Computed values

r2SCAN+rVV10 gives Pd2Cd3 (Immm) a unit cell volume of 173.5 Å³ and a number of atoms in the cell of 10.
optB88-vdW gives Cs2Pt3S4 (Fmmm, no. 69) a unit cell volume of 975.7 Å³ and a number of atoms in the cell of 36.
DFT-PBEsol predicts that SnSi2O6 (C222, no. 21) has a unit cell volume of 292.0 Å³, a number of atoms in the cell of 18 and a volume per atom of 16.22 Å³.
DFT-r2SCAN gives TiMoSi3C5 (P3m1, no. 156) a unit cell volume of 114.1 Å³ and a number of formula units Z of 1.
r2SCAN+SOC gives Hf3MoW2N6 (R32, no. 155) a unit cell volume (hexagonal axes) of 452.8 Å³, a number of formula units Z of 3 and a volume per atom of 12.58 Å³.
DFT-PBE gives W (Im-3m) a unit cell volume of 32.24 Å³ and a number of atoms in the cell of 2.
DFT-r2SCAN predicts that TbNiGa2 (Cmcm, no. 63) has a unit cell volume (Z = 4) of 274.6 Å³.
CHGNet 0.3.0 (machine-learned potential) predicts that Li2ZnCdP2 (P-4m2, no. 115) has a unit cell volume of 104.7 Å³ and a number of formula units Z of 1.